Calculations on Co5Al (#189) (P = 8 GPa) with DFT (PBEsol) yield a change in volume of -3.369 %. Calculations on hexagonal K3Bi (#194) (P = 1 GPa) with DFT (PBEsol) yield a change in volume of -7.085 %.